First-principles data

[DFT (r2SCAN)] Zr2NbIr9 (P4/mmm): energy above hull = 0.0 meV/atom, cohesive energy = 7.60 eV/atom, states at Fermi level = 0.50 per eV per atom, unenhanced Sommerfeld coefficient = 14.0 mJ/(mol K²), density = 18.2 g/cm³, formation energy with spin-orbit coupling = -0.760 eV/atom
[PBEsol+DMFT] Ba₂SrRuSe₆ (I4/m, no. 87): electronic heat capacity coefficient γ = 29.04 mJ/(mol K²)
[DFT (r2SCAN)] LaMg₉Rh₃ (C2/m, no. 12): energy above hull = 77 meV/atom, cohesive energy = 3.03 eV/atom, states at Fermi level = 0.67 per eV per atom, unenhanced Sommerfeld coefficient = 20.5 mJ/(mol K²), density = 4.29 g/cm³
[DFT (r2SCAN)] Mn₄CuZnN₂ (Amm2, no. 38): energy above hull = 71 meV/atom, cohesive energy = 3.82 eV/atom, states at Fermi level = 0.27 per eV per atom, unenhanced Sommerfeld coefficient = 5.12 mJ/(mol K²), density = 6.76 g/cm³
[DFT (r2SCAN)] Co₄MnSe₈ (F-43m, no. 216): isochoric heat capacity (50 K) = 78 J/(mol K), isochoric heat capacity (100 K) = 192 J/(mol K), isochoric heat capacity (200 K) = 280 J/(mol K), isochoric heat capacity (298 K) = 303 J/(mol K), isochoric heat capacity (600 K) = 318 J/(mol K), isochoric heat capacity (1000 K) = 322 J/(mol K)
[DFT (r2SCAN)] TlCu₂F₄ (C2/c, no. 15): energy above hull = 87 meV/atom, cohesive energy = 3.58 eV/atom, states at Fermi level = 0.45 per eV per atom, unenhanced Sommerfeld coefficient = 7.42 mJ/(mol K²), density = 6.47 g/cm³, formation energy with spin-orbit coupling = -1.643 eV/atom
[DFT (r2SCAN)] BiZn₂ScO₆ (R3, no. 146): vibrational entropy (50 K) = 15 J/(mol K), vibrational entropy (100 K) = 54 J/(mol K), vibrational entropy (200 K) = 140 J/(mol K), vibrational entropy (298 K) = 212 J/(mol K), vibrational entropy (600 K) = 366 J/(mol K), vibrational entropy (1000 K) = 488 J/(mol K)
[PBEsol+DMFT] CaMgCo₄ (F-43m, no. 216), +0.75% uniaxial strain along [001]: electronic heat capacity coefficient γ = 126.72 mJ/(mol K²)